Calculated properties

1. RhAsSe [P213]: PBEsol unit cell volume 207.6 Å³, number of formula units Z 4, volume per atom 17.30 Å³
2. AgCr2S3Cl [R-3m]: PBE unit cell volume (hexagonal axes) 822.8 Å³, number of atoms in the cell 42
3. BaIr2Ru [R3m]: r²SCAN+rVV10 unit cell volume (hexagonal axes) 284.9 Å³, number of atoms in the cell 12, volume per atom 23.74 Å³
4. Si2ZrTiO8 [Imm2]: r²SCAN unit cell volume (24 atoms) 232.7 Å³
5. KCu2MnO6 [Cmcm]: r²SCAN+U unit cell volume (40 atoms) 550.4 Å³
6. Nb4C2N [P2/c]: r²SCAN unit cell volume (14 atoms) 174.0 Å³, volume per atom 12.43 Å³
7. Mg2GeSiN4 [P21]: PBE unit cell volume 182.8 Å³, number of atoms in the cell 16
8. Nb-Zr compound NbZr3 [Pmm2]: SOGGA unit cell volume 83.03 Å³, number of formula units Z 1
9. LiCu2AsS4 [I-42m]: HSE06 unit cell volume 305.8 Å³, number of formula units Z 2
10. Ru2PS3 [P21]: PBEsol unit cell volume 175.9 Å³, number of atoms in the cell 12
11. Fe-Co-Ni compound Fe3Co3Ni [I4mm]: EAM (force field) unit cell volume (Z = 2) 158.8 Å³
12. Sc2BiS4 [C2/m]: vdW-DF2 unit cell volume (14 atoms) 367.5 Å³
13. carbon [Fd-3m]: PBEsol unit cell volume (8 atoms) 44.88 Å³, volume per atom 5.610 Å³
14. cubic Na3Sb [Fm-3m]: PBEsol unit cell volume (16 atoms) 415.2 Å³
15. Ga2Si2O7 [C2/m]: HSE06 unit cell volume 228.4 Å³, number of formula units Z 2
16. SrMg2NSb [P4/mmm]: N12 unit cell volume 99.30 Å³, number of formula units Z 1